a-Hf–Lu–O–N (28.2 at.% Hf, 12.1 at.% Lu, 29.8 at.% O and 29.8 at.% N) by r2SCAN+rVV10 (remark: a learned potential made the glass) → mean Born charge (Hf) 4.72 e, mean Born charge (Lu) 3.73 e, mean Born charge (N) -3.29 e, mean Born charge (O) -2.70 e
amorphous As28Ge28Te23Se21 by r2SCAN+rVV10 (remark: a learned potential made the glass) → mean Born charge (As) 0.17 e, mean Born charge (Ge) 1.99 e, mean Born charge (Se) -1.70 e, mean Born charge (Te) -1.10 e
a-Al–Hf–La–O (14.9 at.% Al, 14.1 at.% Hf, 8.2 at.% La and 62.8 at.% O) by r2SCAN+rVV10 (remark: a learned potential made the glass) → mean Born charge (Al) 2.87 e, mean Born charge (Hf) 4.76 e, mean Born charge (La) 4.14 e, mean Born charge (O) -2.28 e
a-BCN (atomic ratio B:C:N = 26:48:26, ρ = 3.254 g/cm³) by r2SCAN+rVV10 (remark: a learned potential made the glass; the glass is under strong stress) → mean Born charge (B) 1.85 e, mean Born charge (C) 0.04 e, mean Born charge (N) -1.99 e
amorphous Si58Al30Zr12 oxide by r2SCAN+rVV10 (remark: a learned potential made the glass) → mean Born charge (Al) 2.70 e, mean Born charge (O) -1.72 e, mean Born charge (Si) 3.23 e, mean Born charge (Zr) 4.26 e
a-Hf–Zr–Al–O–N (17 at.% Hf, 11 at.% Zr, 7.4 at.% Al, 60.1 at.% O and 4.5 at.% N) by r2SCAN+rVV10 (remark: a learned potential made the glass) → mean Born charge (Al) 3.02 e, mean Born charge (Hf) 4.88 e, mean Born charge (N) -3.00 e, mean Born charge (O) -2.44 e, mean Born charge (Zr) 5.06 e
a-Zn–W–Ge–O (27 at.% Zn, 7.9 at.% W, 4.8 at.% Ge and 60.3 at.% O) by r2SCAN+rVV10 (remark: a learned potential made the glass) → mean Born charge (Ge) 3.34 e, mean Born charge (O) -1.95 e, mean Born charge (W) 5.27 e, mean Born charge (Zn) 2.26 e
amorphous Sb26Ge20Se54 by r2SCAN+rVV10 (remark: a learned potential made the glass) → mean Born charge (Ge) 2.29 e, mean Born charge (Sb) 2.44 e, mean Born charge (Se) -2.04 e
amorphous Al76Zr24 oxide by r2SCAN+rVV10 (remark: a learned potential made the glass) → mean Born charge (Al) 2.86 e, mean Born charge (O) -2.04 e, mean Born charge (Zr) 4.68 e
a-Al–Y–O–N (23.3 at.% Al, 20.6 at.% Y, 36.4 at.% O and 19.6 at.% N) by r2SCAN+rVV10 (remark: a learned potential made the glass) → mean Born charge (Al) 2.54 e, mean Born charge (N) -2.60 e, mean Born charge (O) -2.28 e, mean Born charge (Y) 3.62 e
a-Y–Si–Al–O–N (14.5 at.% Y, 12.9 at.% Si, 11.8 at.% Al, 51.7 at.% O and 9.1 at.% N) by r2SCAN+rVV10 (remark: a learned potential made the glass) → mean Born charge (Al) 2.71 e, mean Born charge (N) -2.31 e, mean Born charge (O) -2.03 e, mean Born charge (Si) 3.14 e, mean Born charge (Y) 3.66 e
a-Al–Mg–La–O (29.4 at.% Al, 10.1 at.% Mg, 2.5 at.% La and 58 at.% O) by r2SCAN+rVV10 (remark: a learned potential made the glass) → mean Born charge (Al) 2.68 e, mean Born charge (La) 3.85 e, mean Born charge (Mg) 2.02 e, mean Born charge (O) -1.88 e
amorphous Si44H30C19O7 at 2.209 g/cm³ by r2SCAN+rVV10 (remark: a learned potential made the glass) → mean Born charge (C) -2.54 e, mean Born charge (H) -0.51 e, mean Born charge (O) -2.25 e, mean Born charge (Si) 1.80 e
a-Hf–Si–O (25.3 at.% Hf, 8 at.% Si and 66.7 at.% O) by r2SCAN+rVV10 (remark: a learned potential made the glass) → mean Born charge (Hf) 4.86 e, mean Born charge (O) -2.27 e, mean Born charge (Si) 3.58 e
amorphous Ge34As30Te22Se14 by r2SCAN+rVV10 (remark: a learned potential made the glass) → mean Born charge (As) -0.18 e, mean Born charge (Ge) 1.88 e, mean Born charge (Se) -2.09 e, mean Born charge (Te) -1.34 e
amorphous Zr36La26Si26Al12 oxide by r2SCAN+rVV10 (remark: a learned potential made the glass) → mean Born charge (Al) 2.86 e, mean Born charge (La) 4.12 e, mean Born charge (O) -2.22 e, mean Born charge (Si) 3.40 e, mean Born charge (Zr) 4.77 e